Calculated properties

- Mn₂OSe (I-42d, no. 122), on the lattice of Zn2OSe: PET-OMat-S (machine-learned potential) lowest Γ-point phonon frequency excluding acoustic modes (imaginary reported as negative) 52.94 cm-1
- Zn₂Pd₂La₄BC (I4/mmm, no. 139), +1.2% uniaxial strain along [100]: MS0 density of electronic states g(E) within roughly 0.2 eV on either side of the Fermi level 0.569 states/eV per atom